Calculated properties

| Formula | Symmetry | Theory | Result |
|---|---|---|---|
| YScFe4B4 | P4/mmm | r²SCAN | free-carrier plasma frequency 2.78 eV; rms electron group velocity at E_F 3.21 ×10⁵ m/s; product of resistivity and mean free path 21.4 ×10⁻¹⁶ Ω m²; min. plasma freq. 1.41 eV; maximum plasma frequency 3.26 eV; product of resistivity and electron mean free path along the most favourable axis 15.7 ×10⁻¹⁶ Ω m² |
| NaW2O2Br6 | Imm2, no. 44 | r2SCAN+U+rVV10 | free-carrier plasma frequency 1.82 eV; rms electron group velocity at E_F 5.68 ×10⁵ m/s; product of resistivity and mean free path 91.1 ×10⁻¹⁶ Ω m²; min. plasma freq. 0.05 eV; maximum plasma frequency 3.15 eV; product of resistivity and electron mean free path along the most favourable axis 30.4 ×10⁻¹⁶ Ω m² |
| LiCuZn6 | Pmm2 | r²SCAN | free-carrier plasma frequency 7.81 eV; rms electron group velocity at E_F 12.1 ×10⁵ m/s; product of resistivity and mean free path 10.1 ×10⁻¹⁶ Ω m²; min. plasma freq. 7.59 eV; maximum plasma frequency 8.22 eV; product of resistivity and electron mean free path along the most favourable axis 9.31 ×10⁻¹⁶ Ω m² |
| Ba-Pd-Pt compound Ba8Pd4Pt | R-3m, no. 166 | r²SCAN | free-carrier plasma frequency 2.14 eV; rms electron group velocity at E_F 4.07 ×10⁵ m/s; product of resistivity and mean free path 46.9 ×10⁻¹⁶ Ω m²; min. plasma freq. 2.13 eV; maximum plasma frequency 2.15 eV; product of resistivity and electron mean free path along the most favourable axis 45.3 ×10⁻¹⁶ Ω m² |
| Ba-Pd-Pt-Zn compound BaPdPtZn | R3m, no. 160 | r²SCAN | free-carrier plasma frequency 4.53 eV; rms electron group velocity at E_F 6.86 ×10⁵ m/s; product of resistivity and mean free path 17.6 ×10⁻¹⁶ Ω m²; min. plasma freq. 2.99 eV; maximum plasma frequency 5.12 eV; product of resistivity and electron mean free path along the most favourable axis 14.1 ×10⁻¹⁶ Ω m² |
| Ca2Rh5AgB2 (calcium rhodium silver boride) | P4/mbm, no. 127 | r²SCAN | free-carrier plasma frequency 4.32 eV; rms electron group velocity at E_F 5.15 ×10⁵ m/s; product of resistivity and mean free path 14.2 ×10⁻¹⁶ Ω m²; min. plasma freq. 2.87 eV; maximum plasma frequency 6.28 eV; product of resistivity and electron mean free path along the most favourable axis 7.10 ×10⁻¹⁶ Ω m² |
| PdSnBi | F-43m | r2SCAN+rVV10 | free-carrier plasma frequency 6.85 eV; rms electron group velocity at E_F 8.28 ×10⁵ m/s; product of resistivity and mean free path 9.43 ×10⁻¹⁶ Ω m² |
| Cu7Se2S2 | Cmmm, no. 65 | r²SCAN | free-carrier plasma frequency 2.62 eV; rms electron group velocity at E_F 2.81 ×10⁵ m/s; product of resistivity and mean free path 21.5 ×10⁻¹⁶ Ω m²; min. plasma freq. 2.09 eV; maximum plasma frequency 2.99 eV; product of resistivity and electron mean free path along the most favourable axis 16.7 ×10⁻¹⁶ Ω m² |
| Ba3Sn4Ge2 (barium tin germanide) | C2/m, no. 12 | r²SCAN | free-carrier plasma frequency 0.84 eV; rms electron group velocity at E_F 4.68 ×10⁵ m/s; product of resistivity and mean free path 361 ×10⁻¹⁶ Ω m²; min. plasma freq. 0.52 eV; maximum plasma frequency 1.11 eV; product of resistivity and electron mean free path along the most favourable axis 222 ×10⁻¹⁶ Ω m² |
| La3RhAuO (lanthanum rhodium gold oxide) | P2_1/m, no. 11 | r²SCAN | free-carrier plasma frequency 1.88 eV; rms electron group velocity at E_F 2.59 ×10⁵ m/s; product of resistivity and mean free path 39.5 ×10⁻¹⁶ Ω m²; min. plasma freq. 1.47 eV; maximum plasma frequency 2.16 eV; product of resistivity and electron mean free path along the most favourable axis 31.5 ×10⁻¹⁶ Ω m² |
| YMg2Ni2 | I4/mmm | r²SCAN | free-carrier plasma frequency 4.88 eV; rms electron group velocity at E_F 5.14 ×10⁵ m/s; product of resistivity and mean free path 11.6 ×10⁻¹⁶ Ω m²; min. plasma freq. 4.71 eV; maximum plasma frequency 5.21 eV; product of resistivity and electron mean free path along the most favourable axis 10.8 ×10⁻¹⁶ Ω m² |
| Ti-Nb-Mo compound Ti2NbMo2 | R-3m, no. 166 | r²SCAN | free-carrier plasma frequency 3.98 eV; rms electron group velocity at E_F 3.11 ×10⁵ m/s; product of resistivity and mean free path 10.5 ×10⁻¹⁶ Ω m²; min. plasma freq. 3.87 eV; maximum plasma frequency 4.18 eV; product of resistivity and electron mean free path along the most favourable axis 10.1 ×10⁻¹⁶ Ω m² |
| Ag-Au compound Ag3Au5 | Cmmm, no. 65 | r²SCAN | free-carrier plasma frequency 7.77 eV; rms electron group velocity at E_F 12.4 ×10⁵ m/s; product of resistivity and mean free path 10.6 ×10⁻¹⁶ Ω m²; min. plasma freq. 7.54 eV; maximum plasma frequency 8.02 eV; product of resistivity and electron mean free path along the most favourable axis 10.0 ×10⁻¹⁶ Ω m² |
| BiRhTe (bismuth rhodium telluride) | Pmn2_1, no. 31 | r²SCAN | free-carrier plasma frequency 2.47 eV; rms electron group velocity at E_F 5.16 ×10⁵ m/s; product of resistivity and mean free path 42.6 ×10⁻¹⁶ Ω m²; min. plasma freq. 1.98 eV; maximum plasma frequency 2.84 eV; product of resistivity and electron mean free path along the most favourable axis 33.0 ×10⁻¹⁶ Ω m² |
| Ba3Ce2PaP6 (barium cerium protactinium phosphide) | C2/m, no. 12 | r2SCAN+rVV10 | free-carrier plasma frequency 0.19 eV; rms electron group velocity at E_F 0.17 ×10⁵ m/s; product of resistivity and mean free path 251 ×10⁻¹⁶ Ω m²; min. plasma freq. 0.13 eV; maximum plasma frequency 0.21 eV; product of resistivity and electron mean free path along the most favourable axis 201 ×10⁻¹⁶ Ω m² |
| La2CoIrN (lanthanum cobalt iridium nitride) | P4/mmm, no. 123 | r²SCAN | free-carrier plasma frequency 3.03 eV; rms electron group velocity at E_F 4.37 ×10⁵ m/s; product of resistivity and mean free path 25.2 ×10⁻¹⁶ Ω m²; min. plasma freq. 2.03 eV; maximum plasma frequency 4.39 eV; product of resistivity and electron mean free path along the most favourable axis 13.2 ×10⁻¹⁶ Ω m² |
| Mg-Rh-Ga compound Mg3Rh4Ga | P4/mmm, no. 123 | r²SCAN | free-carrier plasma frequency 6.20 eV; rms electron group velocity at E_F 7.42 ×10⁵ m/s; product of resistivity and mean free path 9.83 ×10⁻¹⁶ Ω m²; min. plasma freq. 6.20 eV; maximum plasma frequency 6.21 eV; product of resistivity and electron mean free path along the most favourable axis 9.82 ×10⁻¹⁶ Ω m² |
| Ti-Ni-Ir compound TiNiIr2 | P4/mmm, no. 123 | r²SCAN | free-carrier plasma frequency 5.23 eV; rms electron group velocity at E_F 5.15 ×10⁵ m/s; product of resistivity and mean free path 9.81 ×10⁻¹⁶ Ω m²; min. plasma freq. 4.35 eV; maximum plasma frequency 5.62 eV; product of resistivity and electron mean free path along the most favourable axis 8.60 ×10⁻¹⁶ Ω m² |
| Ni-Zn compound NiZn3 | I4/mmm, no. 139 | r²SCAN | free-carrier plasma frequency 6.92 eV; rms electron group velocity at E_F 8.24 ×10⁵ m/s; product of resistivity and mean free path 8.81 ×10⁻¹⁶ Ω m²; min. plasma freq. 6.47 eV; maximum plasma frequency 7.13 eV; product of resistivity and electron mean free path along the most favourable axis 8.64 ×10⁻¹⁶ Ω m² |
| Mn-Fe-Ga compound Mn14FeGa | Cmmm, no. 65 | r²SCAN | free-carrier plasma frequency 3.28 eV; rms electron group velocity at E_F 3.04 ×10⁵ m/s; product of resistivity and mean free path 15.5 ×10⁻¹⁶ Ω m²; min. plasma freq. 2.80 eV; maximum plasma frequency 4.00 eV; product of resistivity and electron mean free path along the most favourable axis 11.8 ×10⁻¹⁶ Ω m² |
| Mn2RhS6 (manganese rhodium sulfide) | C2/m, no. 12 | r2SCAN+rVV10 | free-carrier plasma frequency 1.72 eV; rms electron group velocity at E_F 2.29 ×10⁵ m/s; product of resistivity and mean free path 41.7 ×10⁻¹⁶ Ω m²; min. plasma freq. 1.00 eV; maximum plasma frequency 2.41 eV; product of resistivity and electron mean free path along the most favourable axis 22.8 ×10⁻¹⁶ Ω m² |
| Sr3TiIrO7 (strontium titanium iridium oxide) | I4mm, no. 107 | r²SCAN | free-carrier plasma frequency 2.08 eV; rms electron group velocity at E_F 3.71 ×10⁵ m/s; product of resistivity and mean free path 44.1 ×10⁻¹⁶ Ω m²; min. plasma freq. 0.03 eV; maximum plasma frequency 2.55 eV; product of resistivity and electron mean free path along the most favourable axis 29.4 ×10⁻¹⁶ Ω m² |
| Y6Pd2O | P21/c | r²SCAN | free-carrier plasma frequency 1.56 eV; rms electron group velocity at E_F 1.66 ×10⁵ m/s; product of resistivity and mean free path 35.9 ×10⁻¹⁶ Ω m²; min. plasma freq. 1.50 eV; maximum plasma frequency 1.65 eV; product of resistivity and electron mean free path along the most favourable axis 33.6 ×10⁻¹⁶ Ω m² |
| Ti6Fe5Co | Cmmm | r²SCAN | free-carrier plasma frequency 3.47 eV; rms electron group velocity at E_F 4.05 ×10⁵ m/s; product of resistivity and mean free path 18.1 ×10⁻¹⁶ Ω m²; min. plasma freq. 3.32 eV; maximum plasma frequency 3.66 eV; product of resistivity and electron mean free path along the most favourable axis 16.0 ×10⁻¹⁶ Ω m² |